- monoclinic HfO2, Al_i migration, charge state +3: RPA+ on HSE06's orbitals (remark: this method missed its lab check) (1 0 0) in-plane migration barrier 2.58 eV
- MgO, Ga–vacancy pair moving on the Mg sublattice, charge state -1: HSE06 (remark: this method missed its lab check) migration energy for three-dimensional diffusion 2.01 eV
- bixbyite Y2O3, S_i migration, charge state +2: RPA+ on r2SCAN's orbitals (remark: this method missed its lab check) migration energy for three-dimensional diffusion 1.28 eV